{"formula": "Zn3BeTe4", "sg": "I-42m, #121", "xc": "r²SCAN+rVV10", "minimum beryllium–tellurium bond distance d_min [Å]": 2.46, "minimum zinc–tellurium bond distance d_min [Å]": 2.62}
{"formula": "Li2LaGdF8", "sg": "I-4, #82", "xc": "r²SCAN", "opposite-spin valence band edge below the VBM [eV]": 0.27, "CBM offset between the two spin channels [eV]": 0.83}